{"compound": "Pnma MoGe2(101) on Fm-3m Cu(100)", "method": "r2SCAN+rVV10", "work of separation [J/m²]": 3.28, "shortest distance across [Å]": 2.32, "contact potential [eV]": 0.00790}
{"compound": "hexagonal InN(0001)A covered by tetragonal Sr3SiO5(101)", "method": "r2SCAN+rVV10", "work of separation [J/m²]": 1.77, "shortest distance across [Å]": 2.07}
{"compound": "TiAl(101) on a corundum-type Al2O3(11−20) substrate", "method": "r2SCAN+rVV10", "remark": "this method failed a lab check: a work of adhesion's change between two substrates", "work of separation [J/m²]": 1.74, "work of adhesion (at most twice the metal's surface energy) [J/m²]": 1.74, "contact angle [degrees]": 98.5}
{"compound": "C2/m Ni3Sn4(100) on R-3m As(0001), fit 2", "method": "r2SCAN+rVV10", "work of separation [J/m²]": 1.50, "shortest distance across [Å]": 2.29, "contact potential [eV]": -0.173}
{"compound": "CuAu(101) on a MoN-terminated MoN(11−20) substrate", "method": "r2SCAN+rVV10", "work of separation [J/m²]": 2.78, "work of adhesion (at most twice the metal's surface energy) [J/m²]": 2.78, "contact angle [degrees]": 12, "spacing [Å]": 2.07}
{"compound": "cubic BP(110) covered by hexagonal CuScO2(10-10)", "method": "r2SCAN+rVV10", "work of separation [J/m²]": 1.12, "shortest distance across [Å]": 1.43, "interface dipole [eV]": -1.25}
{"compound": "cubic SrTiO3(100) covered by monoclinic As2Te3(001), lattice match 2", "method": "r2SCAN+rVV10", "work of separation [J/m²]": 0.403, "shortest distance across [Å]": 1.87, "interface dipole [eV]": 0.398}
{"compound": "P-4m2 AlInP2(001) [zincblende (100)] on Fm-3m Ar(100)", "method": "r2SCAN+rVV10", "work of separation [J/m²]": 0.112, "shortest distance across [Å]": 3.59, "interface dipole [eV]": 0.203}